According to HSE, TlUF5 (space group #14) has a theoretical electronic band gap of 3.41 eV.
According to HSE, SrAcAlS4 (space group #11) has a theoretical min. direct gap of 3.10 eV, a theoretical band gap with SOC of 2.86 eV and a theoretical SOC-corrected minimum direct gap of 3.10 eV.